DFT results

Calculations on BaZnSn3 in I4mm with DFT (r2SCAN) yield a shear modulus of elasticity of 16.7 GPa, an E-modulus of 44.6 GPa, a Poisson ratio of 0.34, a density of 6.47 g/cm³, a bulk modulus of elasticity of 45.9 GPa and a universal anisotropy factor A_U of 2.1.